crystal & space group & method & net magnetic moment [μB/formula unit] \\
\hline
Mo$_5$PtGe$_2$ & I4/mcm & r2SCAN meta-GGA & 0.00 \\
NaLiNpO$_4$ & Imma & r²SCAN+U & 0.00 \\
TiNbAlB$_6$ & P$\bar{6}$m2 & r2SCAN meta-GGA & 0.00 \\
SrZr$_3$Sb$_4$ & Fmmm & r2SCAN meta-GGA & 0.00 \\